Computed values

[r2SCAN shifted to the HSE06 gap] Ba2Y3Si2O8F5 (Pba2, orthorhombic): threshold energy for direct absorption of 1 per micrometer = 7.40 eV, computed E_onset − E_g = 0.70 eV, threshold energy for direct absorption of 10 per micrometer = 7.75 eV, α_direct at λ = 589 nm = 0.00 per μm, maximum theoretical PV efficiency for a 0.5-micrometer-thick absorber (direct absorption only) = 0.0 %
[r2SCAN+rVV10 with HSE06 band edges] orthorhombic MoO3 (100) with a skutterudite IrAs3 (100) overlayer: valence band offset E_v(IrAs3) − E_v(MoO3) = 3.24 eV, conduction band offset E_c(IrAs3) − E_c(MoO3) = 0.77 eV
[LAK] Ge2Si5C (P3m1), at 12 GPa: electronic density of states near the Fermi level (within about 0.2 eV) = 0.083 states/eV per atom
[DFT (PBEsol)] NbCoNiAl (F-43m, cubic), ε_biax = -1.5% in the (001) plane: M_orb for the most magnetic atomic species = 0.024 μ_B, strain energy per atom = 2.150 meV atom⁻¹, average in-plane normal stress (+ tensile, − compressive) = -1.602 GPa
[r2SCAN meta-GGA] BaLa2ScO5 (Immm, orthorhombic): intraband plasma frequency = 1.29 eV, Fermi-surface rms average of v_F = 2.48 ×10⁵ m/s, figure of merit ρ_0λ = 79.3 ×10⁻¹⁶ Ω m², min. plasma freq. = 1.04 eV, ħω_p (max) = 1.68 eV, ρλ along the most favorable axis = 53.7 ×10⁻¹⁶ Ω m²
[r2SCAN+rVV10] K4CdP2 (R-3m): K-projected ⟨ω_ph⟩ = 102 cm^-1, Cd-projected ⟨ω_ph⟩ = 96 cm^-1, P-projected ⟨ω_ph⟩ = 191 cm^-1
[r2SCAN+rVV10] CuMoTeO6 (P2_12_12, orthorhombic) (remark: without LO-TO splitting): ω_max(Γ) = 977 cm^-1
[DFT (PBEsol)] MgRh3In2 (P-3m1): cell volume per atom = 16 Å³/atom
[DFT (PBEsol)] ordered Mg0.5Zn0.5O (I4_1/amd, tetragonal), -1.6% [001] uniaxial strain: lowest q = 0 optical phonon frequency ν_opt (minus sign if imaginary) = 157.2 cm^-1, isotropic average of the lattice thermal conductivity tensor at 300 K = 16.10 W m-1 K-1, κ_lat ⊥ c at 300 K = 16.13 W m-1 K-1, phonon thermal conductivity along the c-axis at 300 K = 16.03 W m-1 K-1, isotropic average of the lattice thermal conductivity tensor at 300 K in the absence of isotopic disorder = 16.31 W m-1 K-1
[r2SCAN+rVV10] Sr2YSe3 (P-3m1, trigonal): average Sr Bader charge = 1.45 e, average Y Bader charge = 1.78 e, average Se Bader charge = -1.56 e
[LDA (VWN)] FeAgNi (I4mm, tetragonal): magnetic moment per atom = 1.1 μB per atom
[HSE06 hybrid DFT] TiCoSi (P-62m), Ni substituting for Co, 1 in 9: electronic density of states near the Fermi level (within about 0.4 eV) = 0.339 states/eV per atom
[r2SCAN with HSE06 band edges] In2Ti2O7 (C2/m, monoclinic), vacancy on the O sublattice, direct coordinates 0 0 0.5, Wyckoff symbol 2c (remark: further charges may be stable): charge-state transition level (2+/0) referenced to the VBM = 3.72 eV, charge-state transition level (2+/0) under the CBM = 1.14 eV
[r2SCAN+rVV10] La6Si2Te3S (C2/m) (remark: metallic, and in good metals electrons carry most of the heat): Pugh ratio (K/G) = 1.79, longitudinal wave velocity = 4.35 km/s, shear wave velocity = 2.46 km/s, average acoustic velocity = 2.74 km/s, T_Debye = 259 K, κ_ph,min = 0.52 W m-1 K-1
[r2SCAN meta-GGA] Sc3CuAu2Zn3 (P-62m, hexagonal): N(E_F) = 0.57 per eV per atom
[r2SCAN with HSE06 band edges] Cu2ScInO4 (P-3m1, trigonal), In-on-Sc antisite, defect formation energy minimized over growth conditions: defect formation energy of the 0 charge state for E_F at the valence band edge = 0.28 eV